Computed values

Cu4WO5 (No. 82) | r²SCAN+U | shear modulus: 11 GPa | Young's modulus (Y): 29 GPa
NH4V(HPO3)2 (No. 36) | r²SCAN+U+rVV10 | shear modulus: 29.9 GPa | Young's modulus (Y): 76.2 GPa | ν: 0.28 | ρ: 2.48 g/cm3 | incompressibility K: 42.6 GPa | universal anisotropy: 3.2
Fe2Co5 (C2/m) | r2SCAN meta-GGA | shear modulus: 112 GPa | Young's modulus (Y): 284 GPa
C5H6OS2 (P21/c) | r²SCAN+rVV10 | shear modulus: 5.3 GPa | Young's modulus (Y): 13.8 GPa | ν: 0.31 | ρ: 1.60 g/cm3 | incompressibility K: 11.5 GPa | universal anisotropy: 6.2
LaYNiPt (No. 38) | r2SCAN meta-GGA | shear modulus: 24.2 GPa | Young's modulus (Y): 66.0 GPa | ν: 0.37 | ρ: 8.85 g/cm3 | incompressibility K: 81.9 GPa | universal anisotropy: 0.50
AsPSe3 (No. 14) | r²SCAN+D4 | shear modulus: 9 GPa | Young's modulus (Y): 22 GPa
TmLu2Fe9 (No. 166) | r2SCAN meta-GGA | shear modulus: 59 GPa | Young's modulus (Y): 152 GPa
Sr3Pd2Bi3 (Cmcm) | r²SCAN+rVV10 | shear modulus: 28.2 GPa | Young's modulus (Y): 71.7 GPa | ν: 0.27 | ρ: 8.03 g/cm3 | incompressibility K: 52.3 GPa | universal anisotropy: 0.05
Ti8Mo3N12 (C2/m) | r2SCAN meta-GGA | shear modulus: 178 GPa | Young's modulus (Y): 438 GPa
Hf4GaC2Se (No. 187) | r2SCAN meta-GGA | shear modulus: 118 GPa | Young's modulus (Y): 283 GPa | ν: 0.20 | ρ: 11.5 g/cm3 | incompressibility K: 157 GPa | universal anisotropy: 0.01
Sr2Ni2As2N (No. 12) | r2SCAN meta-GGA | shear modulus: 35.6 GPa | Young's modulus (Y): 91.4 GPa | ν: 0.28 | ρ: 5.74 g/cm3 | incompressibility K: 68.5 GPa | universal anisotropy: 0.54
CaCu2Al3 (No. 191) | r2SCAN meta-GGA | shear modulus: 68 GPa | Young's modulus (Y): 163 GPa